Simulation summary

alpha-Ag3VO4 by strained cells' stresses (r2SCAN) → longitudinal elastic constant cl (input to AMSET) 89 GPa
cubic NiGeS (P2_13), temperature: 600, bands: hse06, carriers: holes, doping: 19 by strained cells' stresses (r2SCAN+rVV10) → longitudinal elastic constant cl (input to AMSET) 248 GPa
orthorhombic CdAlON (Pmc2_1) by strained cells' stresses (r2SCAN) → longitudinal elastic constant cl (input to AMSET) 225 GPa
orthorhombic Au3NbTe4 (Fmm2) by strained cells' stresses (r2SCAN+rVV10) → longitudinal elastic constant cl (input to AMSET) 59 GPa